formula	symmetry	theory	result
trigonal CsCe₆O₁₂	#164	r2SCAN meta-GGA	conventional cell volume 284.2 Å³; number of atoms in the cell 19
orthorhombic Mg₂TlAlI₈	#65	SevenNet-0 (machine-learned potential)	cell volume V (Z = 2) 941.4 Å³
tetragonal Ca₂ZnGa₇	#115	r2SCAN meta-GGA	unit cell volume 194.4 Å³; number of atoms in the cell 10; volume per atom 19.44 Å³
rhombohedral BiScAl₂O₆	#146	SevenNet-0 (machine-learned potential)	cell volume V (hexagonal axes, Z = 3) 319.5 Å³; volume per atom 10.65 Å³
AlGa5N5P	P1	r2SCAN meta-GGA	volume of the conventional unit cell 150.6 Å³; number of atoms in the cell 12
cubic Y₄PSe₃	#221	DFT (PBEsol)	unit cell volume (8 atoms) 183.2 Å³
SrIrGaO6	P312	r2SCAN meta-GGA	cell volume 123.9 Å³; number of formula units Z 1; volume per atom 13.77 Å³
cubic LaLi₂In	#225	RPBE+D3	volume of the conventional unit cell 368.3 Å³; number of atoms in the cell 16; volume per atom 23.02 Å³